First-principles data

| Formula | Symmetry | Method | Remark | Total magnetization per formula unit [μB] |
|---|---|---|---|---|
| GeSb2Se7 | P1, no. 1 | r²SCAN+rVV10 | - | 0.00 |
| Rb3Lu(PO4)2 | P-3 | DFT (r2SCAN) | - | 0.00 |
| Mo2TcSi | P42/mmc | r²SCAN+rVV10 | - | 0.00 |
| phosphonium bromide | P4/nmm, no. 129 | r²SCAN+rVV10 | - | 0.00 |
| scandium tellurate | P321, no. 150 | DFT (r2SCAN) | - | 0.00 |
| AgZnPO4 | I-4 | DFT (r2SCAN) | - | 0.00 |
| LaY2Ag3 | P4/mmm | DFT (r2SCAN) | - | 0.16 |
| Ba3Si4H2 | C2/c | DFT (r2SCAN) | - | 0.00 |
| CrCoPt2 | P4/mmm, no. 123 | DFT (r2SCAN) | doubtful: the cell isn't fully relaxed | 5.40 |
| NdBiO2Cl2 | P4mm, no. 99 | r²SCAN+rVV10 | 4f moments left out | 0.00 |
| Mn5S8 | C2/m, no. 12 | DFT (PBE) | - | 2.27 |
| AgBiTeSe | R3m, no. 160 | hybrid DFT (HSE06) | - | 0.00 |
| platinum(III) oxide | Cmce, no. 64 | DFT (r2SCAN) | - | 0.00 |
| manganese orthotellurate | R-3, no. 148 | DFT (r2SCAN) | not the ground state | 15.0 |
| beryllium molybdate | I-4, no. 82 | DFT (r2SCAN) | - | 0.00 |
| V2TeO6 | P42/mnm | PBE+U | - | 0.00 |